Calculated properties

CeNi2Al5 in #71; r²SCAN; energy above the convex hull 0.0 meV per atom; cohesive energy Ec 4.52 eV/atom; N(EF) 0.38 per eV per atom; bare linear specific-heat coefficient γb 7.12 mJ/(mol K²); crystal density 4.90 g/cm3